Formula  Space group  Functional  Result
YNi2Ge  P6_3/mmc  r²SCAN+rVV10  cell volume (Z = 2) 128.1 Å³; volume per atom 16.02 Å³
NiCu2In3  P3m1  SevenNet-l3i5 (machine-learned potential)  cell volume 112.9 Å³; number of atoms in the cell 6; volume per atom 18.82 Å³
Ag3TeSeS2F  Cm  r2SCAN  cell volume 381.4 Å³; number of formula units Z 2
CuNi3O4  Pm-3m  r2SCAN  cell volume 72.40 Å³; number of formula units Z 1; volume per atom 9.050 Å³
MgIn2  I4_1/amd  PBE  cell volume (Z = 8) 596.9 Å³
BaB2O4 (BBO)  R-3  r2SCAN  cell volume (hexagonal axes) 900.9 Å³; number of formula units Z 9
AuCu2AsTe4  P-42m  PET-MAD-S 1.6 (machine-learned potential)  cell volume (8 atoms) 225.6 Å³
MgLaSn  I4/mmm  r2SCAN  cell volume 347.8 Å³; number of atoms in the cell 12; volume per atom 28.98 Å³
K2SeBr6 (potassium hexabromoselenate)  P-3  optB86b-vdW  cell volume 284.2 Å³; number of formula units Z 1; volume per atom 31.58 Å³
Y2ReRu2  Immm  HSE12  cell volume 199.9 Å³; number of atoms in the cell 10
Mg3Pt2Si4  C2/m  r2SCAN  cell volume (Z = 2) 303.1 Å³; volume per atom 16.84 Å³
ordered Sc0.5Ga0.5N  R-3m  PBEsol  cell volume (hexagonal axes, 24 atoms) 247.6 Å³